First-principles data

When C₁₃H₇Cl₂N₂O₂ (P-1, triclinic) is calculated with r2SCAN+rVV10, the electron effective mass m* is 11.00 mₑ.
We ran GGA-PBEsol on NaKRbSb (P-6m2, hexagonal) and found that its electron effective mass m* is 0.11 mₑ.
When CdSnSiO5 (C2/c) is calculated with MGGAC, the electron effective mass m* is 0.35 mₑ.
We ran r²SCAN on LiRa2ReO6 (Fm-3m) and found that its electron effective mass m* is 1.10 mₑ.
We ran GGA-PBEsol on BaRbSb (P4/nmm, tetragonal) and found that its electron effective mass m* is 0.26 mₑ.
We ran PBEsol+D3(BJ) on Ca3BPO3 (P63/mmc) (remark: doubtful) and found that its electron effective mass m* is 0.98 mₑ.
We ran r²SCAN on PbCs₂Te₂ (Ibam, orthorhombic) (ε_biax = -1.2% in the (001) plane) (remark: doubtful) and found that its electron effective mass m* is 1.30 mₑ.
We ran SCAN on SiGeO4 (P21/c) (on the lattice of TiGeO4) and found that its electron effective mass m* is 0.25 mₑ.